First-principles data

With PET-MAD, by thermodynamic integration, we obtain for NaLi2Bi [Fm-3m, No. 225] a uMLIP-predicted melting point of 885 K, a uMLIP-predicted latent heat of melting of 37.2 kJ/mol and a relative volume change upon melting from a universal machine-learning interatomic potential of 13.5 %. Calculations on half-Heusler LuPtSb [F-43m, No. 216] with PET-MAD, by thermodynamic integration yield a uMLIP-predicted melting point of 1958 K, a uMLIP-predicted latent heat of melting of 128.7 kJ/mol and a relative volume change upon melting from a universal machine-learning interatomic potential of 4.7 %.